Simulation summary

Q: What does DFT (r2SCAN) give for SrCaMoTe4 in Cmme?
A: The volume is 31.7 Å³ per atom.

Task: estimate the r²SCAN+rVV10 result for Rb2LiCaBr5 in Cmc2_1.
Answer: nearest neighbours (Li–Br) 2.43 Å, nearest neighbours (Ca–Br) 2.82 Å and nearest neighbours (Rb–Br) 3.31 Å

Task: estimate the DFT (r2SCAN) result for A15 Ta3Au.
Answer: reflectance (450 nm) 58 %, reflectance (550 nm) 63 %, reflectance (633 nm) 61 % and reflectance (650 nm) 61 %

Q: What does DFT (r2SCAN) give for CsAgP2O6 in P2_1/c?
A: The elastic constant (C11) is 43.2 GPa, the elastic constant (C12) is 25.1 GPa, the elastic constant (C13) is 26.5 GPa, the elastic constant (C22) is 64.4 GPa, the elastic constant (C23) is 36.9 GPa and the elastic constant (C33) is 52.2 GPa.

Q: What does DFT (r2SCAN) give for YFe2AsN in Cmcm?
A: The log moment slope with log volume is 1.01 and the hydrostatic bulk modulus is 133 GPa.

Q: What does r²SCAN+SOC give for the (101) surface of Ag2CdI4 in I-42m (17.0 Å film) (remark: doubtful: it includes the strain energy of another functional's geometry)?
A: The surface energy is 0.10 J/m².

Task: estimate the hybrid DFT (HSE06) result for Ba2BiInTe5 in Cmc2_1.
Answer: calculated band gap 1.38 eV

Q: What does r²SCAN+rVV10 give for P21/m TaSe3(10-1) on P42/mbc PdSe(100)?
A: The shortest distance across is 2.57 Å and the interface dipole is -0.20 eV.

Task: estimate the hybrid DFT (HSE06) result for the (100) surface of MgCr2O4 in Fd-3m (ending in half a plane of Cr over 2 O, from the bulk band edges).
Answer: surface ionization energy 7.79 eV

Q: What does MACE-MPA-0 (machine-learned potential) give for NaScTe2 in P6_3/mmc?
A: The volume is 29.9 Å³ per atom.

Task: estimate the r²SCAN+rVV10 result for a-Si0.61Zr0.39O2 (remark: a learned potential made the glass).
Answer: density 3.358 g/cm³, Young's modulus 75.871 GPa, mean coordination of the cations 4.715, mean bond length 1.856 Å and formation energy -3.195 eV/atom

Q: What does r²SCAN+rVV10 give for Sr24MoSi7O7N in P1?
A: The magnetic moment is 0.00 μB per atom.

Task: estimate the rSCAN result for W4NbMoGe4Si8 in Amm2.
Answer: density of states within about 0.4 eV of the Fermi level 0.218 states/eV per atom and energy of mixing from W2MoGe2Si4 and W2NbGe2Si4 in the Fmm2 structure 1.942 meV/atom

Q: What does r²SCAN+rVV10 give for SrHfSn2O6 in F-43m?
A: The volume is 13.6 Å³ per atom.

Q: What does hybrid DFT (HSE06) give for the C(As) defect in CdIn2GeAs4 in I-42m?
A: The transition level above valence band (0/-1) is 0.02 eV and the transition level below conduction band (0/-1) is 0.45 eV.

Task: estimate the DFT (r2SCAN) result for Y4Te3 in R-3m.
Answer: density of states within about 0.2 eV of the Fermi level 0.605 states/eV per atom, shear modulus (Hill average) 29.75 GPa, Young's modulus (Hill average) 76.19 GPa, elastic constant C11 96.42 GPa, elastic constant C12 25.84 GPa and elastic constant C13 47.22 GPa

Q: What does r²SCAN with independent particles and HSE06's gap, where absorption reaches 1 per μm give for iridium(IV) sulfide in Pnma (geometry optimized with r2SCAN) (remark: by direct transitions alone, 0.22 eV above the indirect gap)?
A: The calculated optical gap is 1.35 eV.
Experimentally, IrS2 (Pnma) has an optical gap of 0.9 eV (orthorhombic, polycrystal, p-type).

Q: What does revTPSS give for Zr3Pt2Si4 in C2/m (under biaxial strain of +0.75% in the (010) plane)?
A: The volume is 16.6 Å³ per atom.

Q: What does DFT (r2SCAN) give for CaCeO2Te in I4mm?
A: The electron density of states mass is 33 m_e, the effective density of conduction states at 300 K is 4.7e+21 per cm³, the distance to the next conduction band is 0.00 eV, the hole mass is 0.70 m_e, the hole density of states mass is 5.7 m_e and the effective density of valence states at 300 K is 3.4e+20 per cm³.

Task: estimate the r²SCAN+U result for CoV2F9 in C2.
Answer: calculated whole band gap of the insulating spin 2.82 eV

Task: estimate the DFT (r2SCAN) result for Sc3Ti4WN8 in Cm.
Answer: density 6.36 g/cm³, cohesive energy 6.64 eV/atom and states at Fermi level 0.29 per eV per atom

Q: What does DFT (r2SCAN) give for Ca2Cu4GaSi3 in P-4m2?
A: The colour CIELAB (L*) is 80, the colour CIELAB (a*) is -4, the colour CIELAB (b*) is 16 and the colour CIELAB (C*) is 17.

Q: What does DFT (r2SCAN) give for Ti2AuSn in P4/mmm?
A: The field gradient Vzz (Ti) is -2.27 ×10²¹ V/m², the field gradient's asymmetry (Ti) is 0.54, the quadrupole coupling size (Ti) is 13.6 MHz, the highest NQR line (Ti) is 2.82 MHz, the field gradient Vzz (Sn) is -17.1 ×10²¹ V/m² and the field gradient's asymmetry (Sn) is 0.00.

Task: estimate the hybrid DFT (HSE06) result for Eu3SnZnTe5 in R3m (-1.5% biaxial strain in the (0001) plane).
Answer: largest spin moment on one atom 6.966 μB